Computed values

DFT-r2SCAN run on TiAg2Zn4 (Cmmm) finished: E_hull = 81 meV per atom, cohesive energy = 2.40 eV atom⁻¹, density of states at the Fermi energy = 0.34 per eV per atom, band-structure Sommerfeld coefficient γ_band = 5.53 mJ/(mol K²), density = 8.02 g/cm3
DFT-r2SCAN run on monoclinic NiInS2 (Cc) finished: E_hull = 84 meV per atom, cohesive energy = 3.78 eV atom⁻¹, density of states at the Fermi energy = 0.20 per eV per atom, band-structure Sommerfeld coefficient γ_band = 1.92 mJ/(mol K²), density = 4.79 g/cm3
DFT-r2SCAN run on hexagonal MgCo6P4 (P-6m2) finished: E_hull = 0.0 meV per atom, cohesive energy = 4.50 eV atom⁻¹, density of states at the Fermi energy = 0.40 per eV per atom, band-structure Sommerfeld coefficient γ_band = 10.3 mJ/(mol K²), density = 6.78 g/cm3
DFT-r2SCAN run on trigonal Sc6Mg2Al (P-3m1) finished: E_hull = 113 meV per atom, cohesive energy = 3.50 eV atom⁻¹, density of states at the Fermi energy = 1.04 per eV per atom, band-structure Sommerfeld coefficient γ_band = 22.05 mJ/(mol K²), density = 2.79 g/cm3
DFT-r2SCAN run on tetragonal HfTiSi2As2 (P4mm) finished: E_hull = 45 meV per atom, cohesive energy = 5.05 eV atom⁻¹, density of states at the Fermi energy = 0.31 per eV per atom, band-structure Sommerfeld coefficient γ_band = 4.44 mJ/(mol K²), density = 7.17 g/cm3, DFT+SOC formation energy = -0.692 eV atom⁻¹
r2SCAN+rVV10 run on orthorhombic Rh2Se (Cmcm) finished: E_hull = 73 meV per atom, cohesive energy = 5.00 eV atom⁻¹, density of states at the Fermi energy = 0.47 per eV per atom, band-structure Sommerfeld coefficient γ_band = 3.36 mJ/(mol K²), density = 8.74 g/cm3
r2SCAN+rVV10 run on hexagonal YFe (P63/mmc) finished: E_hull = 161 meV per atom, cohesive energy = 4.48 eV atom⁻¹, density of states at the Fermi energy = 0.79 per eV per atom, band-structure Sommerfeld coefficient γ_band = 3.72 mJ/(mol K²), density = 5.24 g/cm3
DFT-r2SCAN run on tetragonal MgRu2Sn2 (P4/mbm) finished: E_hull = 52 meV per atom, cohesive energy = 4.30 eV atom⁻¹, density of states at the Fermi energy = 0.36 per eV per atom, band-structure Sommerfeld coefficient γ_band = 4.25 mJ/(mol K²), density = 8.65 g/cm3, DFT+SOC formation energy = -0.133 eV atom⁻¹
DFT-r2SCAN run on orthorhombic HfPt2 (Cmcm) finished: E_hull = 64 meV per atom, cohesive energy = 7.02 eV atom⁻¹, density of states at the Fermi energy = 0.53 per eV per atom, band-structure Sommerfeld coefficient γ_band = 3.75 mJ/(mol K²), density = 18.42 g/cm3, DFT+SOC formation energy = -1.079 eV atom⁻¹
DFT-r2SCAN run on orthorhombic Ca2Pd4Ge3 (Cmce) finished: E_hull = 52 meV per atom, cohesive energy = 4.29 eV atom⁻¹, density of states at the Fermi energy = 0.42 per eV per atom, band-structure Sommerfeld coefficient γ_band = 9.00 mJ/(mol K²), density = 7.43 g/cm3
DFT-r2SCAN run on YFe2AlC (Cmcm) finished: E_hull = 97 meV per atom, cohesive energy = 5.18 eV atom⁻¹, density of states at the Fermi energy = 0.34 per eV per atom, band-structure Sommerfeld coefficient γ_band = 4.05 mJ/(mol K²), density = 5.54 g/cm3
DFT-r2SCAN run on monoclinic Sr3Rh2PaO9 (C2/m) finished: E_hull = 60 meV per atom, cohesive energy = 5.72 eV atom⁻¹, density of states at the Fermi energy = 0.23 per eV per atom, band-structure Sommerfeld coefficient γ_band = 8.1 mJ/(mol K²), density = 6.85 g/cm3, DFT+SOC formation energy = -2.523 eV atom⁻¹
DFT-r2SCAN run on V2Cu (P21/m) finished: E_hull = 18 meV per atom, cohesive energy = 4.40 eV atom⁻¹, density of states at the Fermi energy = 0.64 per eV per atom, band-structure Sommerfeld coefficient γ_band = 4.53 mJ/(mol K²), density = 7.16 g/cm3
DFT-r2SCAN run on RhPdPt14 (Amm2) finished: E_hull = 41 meV per atom, cohesive energy = 5.54 eV atom⁻¹, density of states at the Fermi energy = 1.51 per eV per atom, band-structure Sommerfeld coefficient γ_band = 57.1 mJ/(mol K²), density = 20 g/cm3, DFT+SOC formation energy = 0.023 eV atom⁻¹
DFT-r2SCAN run on trigonal U2AsN2 (P-3m1) finished: E_hull = 0.0 meV per atom, cohesive energy = 6.25 eV atom⁻¹, density of states at the Fermi energy = 0.42 per eV per atom, band-structure Sommerfeld coefficient γ_band = 4.90 mJ/(mol K²), density = 11.07 g/cm3, DFT+SOC formation energy = -1.624 eV atom⁻¹
DFT-r2SCAN run on hexagonal TbRu3B2 (P6/mmm) finished: E_hull = 3 meV per atom, density of states at the Fermi energy = 0.59 per eV per atom, band-structure Sommerfeld coefficient γ_band = 8.40 mJ/(mol K²), density = 10.24 g/cm3